Simulation summary

| formula | symmetry | case | method | G0W0 quasiparticle energy of the lowest unoccupied d level measured from EC (r2SCAN start) [eV] |
|---|---|---|---|---|
| rhombohedral La2NiMnO6 | R-3 | start: r²SCAN | spin-polarised G₀W₀@r²SCAN | 0.00 |
| LiMn2O4 | Imma | start: r²SCAN | spin-polarised G₀W₀@r²SCAN | 0.00 |